r²SCAN gives La2MgPd2 in P4/mbm a unit cell volume (10 atoms) of 250.7 Å³ and a volume per atom of 25.07 Å³.
GGA-PBEsol predicts that TaMo2 in Fd-3m has a conventional cell volume of 399.1 Å³ and a number of formula units Z of 8.
r²SCAN predicts that Pd2ThS4 in I41/a has a unit cell volume of 567.0 Å³, a number of atoms in the cell of 28 and a volume per atom of 20.25 Å³.
GGA-PBEsol gives LaCoNiGa5 in C2 a unit cell volume of 263.5 Å³ and a number of atoms in the cell of 16.
r²SCAN predicts that cubic strontium titanate in Pm-3m has a cell volume V (Z = 1) of 59.93 Å³.
WC predicts that Mg2SrS3 in P-3m1 has a volume of the conventional unit cell of 123.4 Å³ and a number of atoms in the cell of 6.
MS-B86bl predicts that TaPd2Pt in P4/mmm has a volume of the unit cell of 60.90 Å³ and a number of atoms in the cell of 4.
MACE-MPA-0 (machine-learned potential) gives Ni2Pd4Ge3 in Amm2 a unit cell volume (Z = 2) of 260.4 Å³.